* KNbS2 (P6_3/mmc): hybrid DFT (HSE06) computed smallest direct gap 1.54 eV
* Sr2AlNbO6 (Fm-3m): hybrid DFT (HSE06) computed smallest direct gap 4.52 eV
* Th2N2Te (P-3m1): hybrid DFT (HSE06) computed smallest direct gap 1.62 eV
* YAH (YAlO3): hybrid DFT (HSE06) computed smallest direct gap 5.63 eV
* SrSb2O6 (C2/m): hybrid DFT (HSE06) computed smallest direct gap 4.01 eV, D_calc 5.25 g/cm³, signed distance to the hull of all other phases (positive above) 137 meV/atom
* AgInGeS4 (I-4): r2SCANh computed smallest direct gap 2.65 eV, D_calc 4.28 g/cm³, signed distance to the hull of all other phases (positive above) 1 meV/atom
* Bi2Sn2Se5 (C2/m): hybrid DFT (HSE06) computed smallest direct gap 0.82 eV
* ThSeS (P21/m): hybrid DFT (HSE06) computed smallest direct gap 3.48 eV
* RhF3 (R-3c): hybrid DFT (HSE06) computed smallest direct gap 3.27 eV
* Sn2TeI2 (R-3m): hybrid DFT (HSE06) computed smallest direct gap 1.28 eV
* PbCO3 (P213): hybrid DFT (HSE06) computed smallest direct gap 5.58 eV [expt.: PbCO3 (Pnma): band gap 4.4 eV]
* NbTe4I (P-1): hybrid DFT (HSE06) computed smallest direct gap 0.86 eV
* LiCaSb (P6_3/mmc): hybrid DFT (HSE06) computed smallest direct gap 1.71 eV
* Zn4SCl6 (F-43m): r2SCAN+rVV10 computed smallest direct gap 4.24 eV
* Na2ZnGe5 (I-42d): hybrid DFT (HSE06) computed smallest direct gap 1.35 eV
* BaAu2Se2 (C2/m): hybrid DFT (HSE06) computed smallest direct gap 1.42 eV